DFT (r2SCAN) gives intermetallic YCu4Al8 (space group I4/mmm) an average Bader volume of Y of 15.7 Å³, an average Bader volume of Cu of 18.5 Å³ and an average Bader volume of Al of 13.1 Å³.
r2SCAN+rVV10 predicts that cesium cadmium plutonium sulfide (CsCdPuS3) (space group Cmcm) has an average Bader volume of Cs of 37.8 Å³, an average Bader volume of Cd of 18.8 Å³, an average Bader volume of Pu of 20.6 Å³ and an average Bader volume of S of 32.5 Å³.